Q: What does r2SCAN give for CrTlO4F (space group C2/m)?
A: The zz component of the Tl electric-field-gradient tensor in its principal axis system is 8.06 ×10²¹ V/m², the η_Q(Tl) is 0.17, the zz component of the Cr electric-field-gradient tensor in its principal axis system is -0.92 ×10²¹ V/m², the η_Q(Cr) is 0.42, the unsigned quadrupole coupling constant (QCC) of Cr is 3.34 MHz and the highest ν_NQR(Cr) is 1.72 MHz.

Task: estimate the r2SCAN result for CaGe (space group Cmcm).
Answer: zz component of the Ge electric-field-gradient tensor in its principal axis system -10.3 ×10²¹ V/m², η_Q(Ge) 0.75, unsigned quadrupole coupling constant (QCC) of Ge 49.0 MHz and highest ν_NQR(Ge) 7.78 MHz

Q: What does r2SCAN give for Cr8MgCu3Se16 (space group R3m)?
A: The zz component of the Mg electric-field-gradient tensor in its principal axis system is -0.06 ×10²¹ V/m², the η_Q(Mg) is 0.00, the unsigned quadrupole coupling constant (QCC) of Mg is 0.312 MHz and the highest ν_NQR(Mg) is 0.094 MHz.

Task: estimate the r2SCAN result for HgCu2SiTeS3 (space group Cm).
Answer: zz component of the Cu electric-field-gradient tensor in its principal axis system 1.91 ×10²¹ V/m², η_Q(Cu) 0.13, unsigned quadrupole coupling constant (QCC) of Cu 10.2 MHz, highest ν_NQR(Cu) 5.10 MHz and zz component of the Si electric-field-gradient tensor in its principal axis system 0.81 ×10²¹ V/m²

Q: What does r2SCAN give for SnGaCuRhLa (space group P4/nmm)?
A: The zz component of the La electric-field-gradient tensor in its principal axis system is 7.70 ×10²¹ V/m², the η_Q(La) is 0.00, the unsigned quadrupole coupling constant (QCC) of La is 38.3 MHz, the highest ν_NQR(La) is 8.22 MHz, the zz component of the Cu electric-field-gradient tensor in its principal axis system is 4.17 ×10²¹ V/m² and the η_Q(Cu) is 0.00.

Q: What does r2SCAN give for K2ZnSnO4 (space group I-4)?
A: The zz component of the Zn electric-field-gradient tensor in its principal axis system is 4.85 ×10²¹ V/m², the η_Q(Zn) is 0.00, the unsigned quadrupole coupling constant (QCC) of Zn is 14.3 MHz, the highest ν_NQR(Zn) is 4.29 MHz, the zz component of the Sn electric-field-gradient tensor in its principal axis system is 6.02 ×10²¹ V/m² and the η_Q(Sn) is 0.00.

Q: What does r²SCAN+rVV10 give for MnMg3Se4 (space group P-43m)?
A: The zz component of the Mg electric-field-gradient tensor in its principal axis system is 0.042 ×10²¹ V/m², the η_Q(Mg) is 0.00, the unsigned quadrupole coupling constant (QCC) of Mg is 0.203 MHz, the highest ν_NQR(Mg) is 0.061 MHz, the zz component of the Mn electric-field-gradient tensor in its principal axis system is 0.011 ×10²¹ V/m² and the η_Q(Mn) is 0.00.

Q: What does r2SCAN give for ZnCu2Ca5 (space group I4/mcm)?
A: The zz component of the Cu electric-field-gradient tensor in its principal axis system is -2.38 ×10²¹ V/m², the η_Q(Cu) is 0.30, the unsigned quadrupole coupling constant (QCC) of Cu is 12.7 MHz, the highest ν_NQR(Cu) is 6.43 MHz, the zz component of the Zn electric-field-gradient tensor in its principal axis system is -1.23 ×10²¹ V/m² and the η_Q(Zn) is 0.00.

Task: estimate the r²SCAN+rVV10 result for AuBiCaSe3 (space group P21/m).
Answer: zz component of the Ca electric-field-gradient tensor in its principal axis system 0.36 ×10²¹ V/m², η_Q(Ca) 0.08, unsigned quadrupole coupling constant (QCC) of Ca 0.355 MHz, highest ν_NQR(Ca) 0.076 MHz, zz component of the Bi electric-field-gradient tensor in its principal axis system -12.1 ×10²¹ V/m² and η_Q(Bi) 0.64

Q: What does r²SCAN+rVV10 give for IrAg2NaCl8 (space group P2/m)?
A: The zz component of the Na electric-field-gradient tensor in its principal axis system is 0.52 ×10²¹ V/m², the η_Q(Na) is 0.01, the unsigned quadrupole coupling constant (QCC) of Na is 1.32 MHz, the highest ν_NQR(Na) is 0.660 MHz and the zz component of the Ag electric-field-gradient tensor in its principal axis system is -5.19 ×10²¹ V/m².

Q: What does r²SCAN+rVV10 give for PaTlNa2Te4 (space group P2/m)?
A: The zz component of the Tl electric-field-gradient tensor in its principal axis system is 2.52 ×10²¹ V/m² and the η_Q(Tl) is 0.90.

Q: What does r2SCAN give for La2Al3Ge4 (space group Cmce)?
A: The zz component of the La electric-field-gradient tensor in its principal axis system is -1.83 ×10²¹ V/m², the η_Q(La) is 0.22, the unsigned quadrupole coupling constant (QCC) of La is 9.10 MHz and the highest ν_NQR(La) is 1.94 MHz.

Task: estimate the r2SCAN result for Pd4MgSr2P3 (space group P-4m2).
Answer: zz component of the Sr electric-field-gradient tensor in its principal axis system 2.54 ×10²¹ V/m², η_Q(Sr) 0.30, unsigned quadrupole coupling constant (QCC) of Sr 18.8 MHz, highest ν_NQR(Sr) 3.10 MHz, zz component of the Mg electric-field-gradient tensor in its principal axis system 0.37 ×10²¹ V/m² and η_Q(Mg) 0.00

Q: What does r2SCAN give for SnIr2Si2 (space group I4/mmm)?
A: The zz component of the Sn electric-field-gradient tensor in its principal axis system is 8.22 ×10²¹ V/m², the η_Q(Sn) is 0.00, the zz component of the Si electric-field-gradient tensor in its principal axis system is -2.03 ×10²¹ V/m² and the η_Q(Si) is 0.00.

Task: estimate the r2SCAN result for Ga4Zn2La (space group Cmmm).
Answer: zz component of the La electric-field-gradient tensor in its principal axis system -0.80 ×10²¹ V/m², η_Q(La) 0.59, unsigned quadrupole coupling constant (QCC) of La 3.99 MHz, highest ν_NQR(La) 0.823 MHz, zz component of the Zn electric-field-gradient tensor in its principal axis system -2.16 ×10²¹ V/m² and η_Q(Zn) 0.21

Task: estimate the r2SCAN result for LaHfPd2 (space group R-3m).
Answer: zz component of the La electric-field-gradient tensor in its principal axis system -6.85 ×10²¹ V/m², η_Q(La) 0.00, unsigned quadrupole coupling constant (QCC) of La 34.1 MHz, highest ν_NQR(La) 7.31 MHz, zz component of the Hf electric-field-gradient tensor in its principal axis system 42.9 ×10²¹ V/m² and η_Q(Hf) 0.00

Q: What does r²SCAN+rVV10 give for GaKCs2As2 (space group Ibam)?
A: The zz component of the Cs electric-field-gradient tensor in its principal axis system is -9.78 ×10²¹ V/m², the η_Q(Cs) is 0.63, the unsigned quadrupole coupling constant (QCC) of Cs is 0.811 MHz, the highest ν_NQR(Cs) is 0.166 MHz, the zz component of the K electric-field-gradient tensor in its principal axis system is -3.64 ×10²¹ V/m² and the η_Q(K) is 0.62.

Q: What does r²SCAN+rVV10 give for AuLiCs2Cl6 (space group I4/mmm)?
A: The zz component of the Cs electric-field-gradient tensor in its principal axis system is 2.81 ×10²¹ V/m², the η_Q(Cs) is 0.00, the unsigned quadrupole coupling constant (QCC) of Cs is 0.233 MHz, the highest ν_NQR(Cs) is 0.050 MHz, the zz component of the Li electric-field-gradient tensor in its principal axis system is -0.33 ×10²¹ V/m² and the η_Q(Li) is 0.00.

Q: What does r2SCAN give for V2RhPt8 (space group C2/m)?
A: The zz component of the V electric-field-gradient tensor in its principal axis system is -1.37 ×10²¹ V/m², the unsigned quadrupole coupling constant (QCC) of V is 1.72 MHz, the highest ν_NQR(V) is 0.364 MHz, the zz component of the Rh electric-field-gradient tensor in its principal axis system is 1.63 ×10²¹ V/m² and the η_Q(Rh) is 1.

Task: estimate the r²SCAN+rVV10 result for LaYAu2Bi4 (space group P4mm).
Answer: zz component of the La electric-field-gradient tensor in its principal axis system -0.83 ×10²¹ V/m², η_Q(La) 0.00, unsigned quadrupole coupling constant (QCC) of La 4.14 MHz, highest ν_NQR(La) 0.888 MHz, zz component of the Y electric-field-gradient tensor in its principal axis system -1.75 ×10²¹ V/m² and η_Q(Y) 0.00

Q: What does r2SCAN give for RbNb3O6(TeO3)2 (space group Pbcm)?
A: The zz component of the Rb electric-field-gradient tensor in its principal axis system is 2.70 ×10²¹ V/m², the η_Q(Rb) is 0.67, the unsigned quadrupole coupling constant (QCC) of Rb is 8.71 MHz, the highest ν_NQR(Rb) is 4.68 MHz, the zz component of the Te electric-field-gradient tensor in its principal axis system is -45.4 ×10²¹ V/m² and the η_Q(Te) is 0.10.

Q: What does r2SCAN give for ZnTi3CN (space group P-3m1)?
A: The zz component of the N electric-field-gradient tensor in its principal axis system is 0.22 ×10²¹ V/m², the η_Q(N) is 0.00, the unsigned quadrupole coupling constant (QCC) of N is 0.110 MHz and the highest ν_NQR(N) is 0.082 MHz.

Q: What does r²SCAN+rVV10 give for NiO12S2 (space group P-1)?
A: The zz component of the Ni electric-field-gradient tensor in its principal axis system is -3.89 ×10²¹ V/m², the η_Q(Ni) is 0.84, the unsigned quadrupole coupling constant (QCC) of Ni is 15.2 MHz, the highest ν_NQR(Ni) is 8.45 MHz, the zz component of the S electric-field-gradient tensor in its principal axis system is -4.70 ×10²¹ V/m² and the η_Q(S) is 0.13.

Task: estimate the r²SCAN+rVV10 result for KNaGa2Cl8 (space group R-3).
Answer: zz component of the K electric-field-gradient tensor in its principal axis system -0.42 ×10²¹ V/m², η_Q(K) 0.00, unsigned quadrupole coupling constant (QCC) of K 0.616 MHz, highest ν_NQR(K) 0.308 MHz, zz component of the Na electric-field-gradient tensor in its principal axis system -0.085 ×10²¹ V/m² and η_Q(Na) 0.00

Task: estimate the r2SCAN result for Nb4AlC2S (space group P-6m2).
Answer: zz component of the S electric-field-gradient tensor in its principal axis system 4.01 ×10²¹ V/m², η_Q(S) 0.00, unsigned quadrupole coupling constant (QCC) of S 6.72 MHz and highest ν_NQR(S) 3.36 MHz

Q: What does r2SCAN give for V6Mo5Ge (space group Immm)?
A: The zz component of the Ge electric-field-gradient tensor in its principal axis system is 1.88 ×10²¹ V/m², the η_Q(Ge) is 0.47, the unsigned quadrupole coupling constant (QCC) of Ge is 8.90 MHz and the highest ν_NQR(Ge) is 1.46 MHz.

Q: What does r2SCAN give for Ba2BiIrO6 (space group Fm-3m)?
A: The zz component of the Ba electric-field-gradient tensor in its principal axis system is 0.00 ×10²¹ V/m², the zz component of the Bi electric-field-gradient tensor in its principal axis system is 0.00 ×10²¹ V/m², the zz component of the Ir electric-field-gradient tensor in its principal axis system is 0.00 ×10²¹ V/m², the zz component of the O electric-field-gradient tensor in its principal axis system is 9.11 ×10²¹ V/m², the η_Q(O) is 0.00 and the unsigned quadrupole coupling constant (QCC) of O is 5.64 MHz.

Q: What does r2SCAN give for VGe2 (vanadium digermanide) (space group P6222)?
A: The zz component of the V electric-field-gradient tensor in its principal axis system is -1.09 ×10²¹ V/m², the η_Q(V) is 0.71, the unsigned quadrupole coupling constant (QCC) of V is 1.38 MHz, the highest ν_NQR(V) is 0.279 MHz, the zz component of the Ge electric-field-gradient tensor in its principal axis system is -6.92 ×10²¹ V/m² and the η_Q(Ge) is 0.60.

Task: estimate the r²SCAN+rVV10 result for Tl4PoO (space group P21/m).
Answer: zz component of the Po electric-field-gradient tensor in its principal axis system -14.8 ×10²¹ V/m², η_Q(Po) 0.36, zz component of the O electric-field-gradient tensor in its principal axis system 0.56 ×10²¹ V/m², η_Q(O) 0.84, unsigned quadrupole coupling constant (QCC) of O 0.347 MHz and highest ν_NQR(O) 0.094 MHz

Q: What does r2SCAN give for LaCdB5O10 (space group P21/c)?
A: The zz component of the La electric-field-gradient tensor in its principal axis system is -14.5 ×10²¹ V/m², the η_Q(La) is 0.64, the unsigned quadrupole coupling constant (QCC) of La is 72.4 MHz, the highest ν_NQR(La) is 14.8 MHz, the zz component of the Cd electric-field-gradient tensor in its principal axis system is 7.40 ×10²¹ V/m² and the η_Q(Cd) is 0.75.

Task: estimate the r²SCAN+rVV10 result for C10H10N4O6Zn (space group P21/c).
Answer: zz component of the Zn electric-field-gradient tensor in its principal axis system -6.13 ×10²¹ V/m², η_Q(Zn) 0.41, unsigned quadrupole coupling constant (QCC) of Zn 18.1 MHz and highest ν_NQR(Zn) 5.26 MHz

Q: What does r2SCAN give for ZnNb4Ta3 (space group P4/mmm)?
A: The zz component of the Zn electric-field-gradient tensor in its principal axis system is -0.28 ×10²¹ V/m², the η_Q(Zn) is 0.00, the unsigned quadrupole coupling constant (QCC) of Zn is 0.828 MHz and the highest ν_NQR(Zn) is 0.248 MHz.